Simulation summary

Q: What does DFT-HSE06 give for the (11-20) surface of Zr4AuGaN2 (P-6m2) (8.1 Å film)?
A: The N(E) within ~0.2 eV of E_F is 0.460 states/eV per atom.

Q: What does mBEEF give for KSe8 (potassium selenide) (I4/mmm)?
A: The N(E) within ~0.2 eV of E_F is 0.563 states/eV per atom.

Q: What does DFT-PBEsol give for Pd3S (palladium sulfide) (Cmcm) (uniaxial strain ε = +1.5% along [100])?
A: The N(E) within ~0.2 eV of E_F is 0.401 states/eV per atom, the ΔE vs. the undeformed cell is 1.276 meV/atom and the axial stress under uniaxial loading (tensile positive) is 1.646 GPa.

Q: What does DFT-r2SCAN give for TiIrCoAl (F-43m) (at 8 GPa)?
A: The N(E) within ~0.2 eV of E_F is 0.263 states/eV per atom, the average electron speed at the Fermi level is 4.612 10⁵ m/s, the DOS spin polarization near E_F is 99.97 % and the maximum atom-resolved spin moment is 1.238 Bohr magnetons.

Task: estimate the DFT-PBEsol result for YGaCu2O2Se2 (P4mm).
Answer: N(E) within ~0.2 eV of E_F 0.271 states/eV per atom

Q: What does DFT-HSE06 give for the (001) face of BaIn4Ge2 (barium indium germanide) (P42/mnm) (8.9 Å slab) (remark: doubtful)?
A: The N(E) within ~0.2 eV of E_F is 0.417 states/eV per atom.

Task: estimate the DFT-PBEsol result for ScRuCo2C (P4/mmm) (-1% biaxial strain in the (001) plane).
Answer: N(E) within ~0.2 eV of E_F 0.443 states/eV per atom, DOS spin polarization near E_F -25.86 %, maximum atom-resolved spin moment 0.492 Bohr magnetons, ΔE vs. the undeformed cell 3.784 meV/atom and average in-plane stress (tensile positive) -5.290 GPa

Task: estimate the WC result for the Pd-Cu-Sn compound Pd2CuSn4 (R-3m) (ε_biax = +1% in the (11-20) plane).
Answer: N(E) within ~0.2 eV of E_F 0.383 states/eV per atom, ΔE vs. the undeformed cell 1.498 meV/atom and average in-plane stress (tensile positive) 1.002 GPa

Q: What does GAM give for TaVCN (P-3m1)?
A: The N(E) within ~0.2 eV of E_F is 0.628 states/eV per atom.

Q: What does r2SCAN+SOC give for CaZnAsN (P4/nmm)?
A: The N(E) within ~0.2 eV of E_F is 0.147 states/eV per atom.

Task: estimate the optPBE-vdW result for the Pt-Cu-Al compound Pt2CuAl (P4/mmm).
Answer: N(E) within ~0.2 eV of E_F 0.199 states/eV per atom and average electron speed at the Fermi level 5.940 10⁵ m/s

Q: What does DFT-HSE06 give for Au2ZrP2 (gold zirconium phosphide) (P-3m1)?
A: The N(E) within ~0.2 eV of E_F is 0.069 states/eV per atom.